First-principles data

| formula | space group | method | remark | result |
|---|---|---|---|---|
| ScAuGe | P63mc | SevenNet-0 (machine-learned potential) | - | volume of the unit cell (6 atoms) 114.7 Å³ |
| In5AlN3As3 | P3m1, no. 156 | DFT (PBEsol) | - | volume of the unit cell 244.3 Å³; number of formula units Z 1 |
| TiNbZn2 | P4/mmm, no. 123 | rev-vdW-DF2 | - | volume of the unit cell 62.49 Å³; number of atoms in the cell 4 |
| ZnInF5 | C2/c, no. 15 | PET-MAD-S 1.6 (machine-learned potential) | - | volume of the unit cell (28 atoms) 376.3 Å³ |
| Sc4BiTe3 | Pmmm, no. 47 | DFT (PBEsol) | - | volume of the unit cell (8 atoms) 199.4 Å³ |
| Zr6Ir7Ga16 | Fm-3m, no. 225 | r2SCAN meta-GGA | - | volume of the unit cell (116 atoms) 1878 Å³ |
| BaRh2Si2 | Fddd, no. 70 | r2SCAN meta-GGA | - | volume of the unit cell (40 atoms) 826.0 Å³ |
| Zr4Rh4SbAs3 | P-43m | PET-OMAD-S (machine-learned potential) | - | volume of the unit cell (12 atoms) 226.2 Å³ |
| TaRe2S5Se | P3m1, no. 156 | DFT-LDA | doubtful | volume of the unit cell 155.5 Å³; number of formula units Z 1 |
| MgCdTe2 | R3m, no. 160 | DFT (PBEsol) | - | volume of the unit cell (hexagonal axes) 405.6 Å³; number of formula units Z 3 |
| LiCoCr4S8 | F-43m | r2SCAN meta-GGA | - | volume of the unit cell 978.3 Å³; number of formula units Z 4 |
| zincblende ZnSe | F-43m, no. 216 | DFT (PBE) | - | volume of the unit cell (Z = 4) 189.1 Å³ |
| InHfZr4N4 | Cm | BEEF-vdW | - | volume of the unit cell 296.9 Å³; number of formula units Z 2 |
| Y2ZnSi2 | Immm, no. 71 | optB88-vdW | - | volume of the unit cell (Z = 2) 203.7 Å³ |
| full-Heusler Li2TlBi | - | r2SCAN+rVV10 | - | volume of the unit cell (16 atoms) 358.6 Å³ |
| Cu2Mg3(AsO4)3 | C2/c | r2SCAN meta-GGA | - | volume of the unit cell 948.8 Å³; number of atoms in the cell 80 |